{"formula": "Zr4Ni2S", "sg": "C2/m", "xc": "r2SCAN", "bare Drude plasma energy [eV]": 3.31, "minimum principal-axis bare plasma energy ħω_p,min [eV]": 2.45, "lowest-energy plasmon [eV]": 17.16, "−ε′/ε″ (633 nm)": 0.10, "percentage of solar radiation absorbed by an opaque slab [%]": 44, "luminous transmittance T_lum for a 10 nm thin film [%]": 26}
{"formula": "Ir₂Sr₂Zn", "sg": "Immm, No. 71", "xc": "r2SCAN", "bare Drude plasma energy [eV]": 4.07, "minimum principal-axis bare plasma energy ħω_p,min [eV]": 2.41, "lowest-energy plasmon [eV]": 12.23, "−ε′/ε″ (633 nm)": 0.13, "percentage of solar radiation absorbed by an opaque slab [%]": 49, "luminous transmittance T_lum for a 10 nm thin film [%]": 35}
{"formula": "MnS₄V", "sg": "P2/m, No. 10", "xc": "r2SCAN+rVV10", "bare Drude plasma energy [eV]": 1.88, "minimum principal-axis bare plasma energy ħω_p,min [eV]": 0.98, "lowest-energy plasmon [eV]": 7.29, "percentage of solar radiation absorbed by an opaque slab [%]": 61, "luminous transmittance T_lum for a 10 nm thin film [%]": 37, "hyperbolic spectral bandwidth Δ(ħω) [eV]": 0.00}
{"formula": "InNiRhZn", "sg": "F4̄3m, No. 216", "xc": "r2SCAN", "bare Drude plasma energy [eV]": 5.63, "lowest-energy plasmon [eV]": 12.98, "−ε′/ε″ (633 nm)": 0.25, "percentage of solar radiation absorbed by an opaque slab [%]": 41, "luminous transmittance T_lum for a 10 nm thin film [%]": 31, "mean interband ε″ (800–2500 nm)": 20}
{"formula": "BCErNi", "sg": "P4/nmm, No. 129", "xc": "r2SCAN", "bare Drude plasma energy [eV]": 3.53, "lowest-energy plasmon [eV]": 18.53, "percentage of solar radiation absorbed by an opaque slab [%]": 50, "luminous transmittance T_lum for a 10 nm thin film [%]": 27, "hyperbolic spectral bandwidth Δ(ħω) [eV]": 0.00, "mean interband ε″ (800–2500 nm)": 19}
{"formula": "Mg2Ni2Zn", "sg": "Immm", "xc": "r2SCAN", "bare Drude plasma energy [eV]": 5.67, "minimum principal-axis bare plasma energy ħω_p,min [eV]": 5.00, "lowest-energy plasmon [eV]": 11.86, "−ε′/ε″ (633 nm)": 0.39, "percentage of solar radiation absorbed by an opaque slab [%]": 36, "luminous transmittance T_lum for a 10 nm thin film [%]": 28}
{"formula": "As₃LiPd₄Sr₂", "sg": "P4̄m2, No. 115", "xc": "r2SCAN", "bare Drude plasma energy [eV]": 3.39, "minimum principal-axis bare plasma energy ħω_p,min [eV]": 2.70, "lowest-energy plasmon [eV]": 13.35, "−ε′/ε″ (633 nm)": 0.30, "percentage of solar radiation absorbed by an opaque slab [%]": 49}
{"formula": "IrPdSn2", "sg": "Pmc21", "xc": "r2SCAN", "bare Drude plasma energy [eV]": 4.22, "minimum principal-axis bare plasma energy ħω_p,min [eV]": 3.27, "lowest-energy plasmon [eV]": 15.54, "−ε′/ε″ (633 nm)": 0.17, "percentage of solar radiation absorbed by an opaque slab [%]": 42, "luminous transmittance T_lum for a 10 nm thin film [%]": 29}
{"formula": "Au₂InPd₆", "sg": "C2/m, No. 12", "xc": "r2SCAN", "bare Drude plasma energy [eV]": 4.34, "minimum principal-axis bare plasma energy ħω_p,min [eV]": 3.90, "−ε′/ε″ (633 nm)": 0.52, "percentage of solar radiation absorbed by an opaque slab [%]": 33, "luminous transmittance T_lum for a 10 nm thin film [%]": 25, "hyperbolic spectral bandwidth Δ(ħω) [eV]": 0.00}
{"formula": "EuMg₂Si₂", "sg": "I4/mmm, No. 139", "xc": "r2SCAN", "bare Drude plasma energy [eV]": 3.23, "minimum principal-axis bare plasma energy ħω_p,min [eV]": 2.95, "lowest-energy plasmon [eV]": 13.42, "percentage of solar radiation absorbed by an opaque slab [%]": 53, "luminous transmittance T_lum for a 10 nm thin film [%]": 27, "hyperbolic spectral bandwidth Δ(ħω) [eV]": 0.00}
{"formula": "HfZr3Si4", "sg": "Pm", "xc": "r2SCAN", "bare Drude plasma energy [eV]": 2.87, "lowest-energy plasmon [eV]": 18.23, "percentage of solar radiation absorbed by an opaque slab [%]": 45, "luminous transmittance T_lum for a 10 nm thin film [%]": 27, "hyperbolic spectral bandwidth Δ(ħω) [eV]": 0.00, "mean interband ε″ (800–2500 nm)": 40}
{"formula": "Cu4Al", "sg": "I4/m", "xc": "r2SCAN", "bare Drude plasma energy [eV]": 8.64, "lowest-energy plasmon [eV]": 12.68, "−ε′/ε″ (633 nm)": 5.5, "percentage of solar radiation absorbed by an opaque slab [%]": 19, "luminous transmittance T_lum for a 10 nm thin film [%]": 59, "hyperbolic spectral bandwidth Δ(ħω) [eV]": 0.00}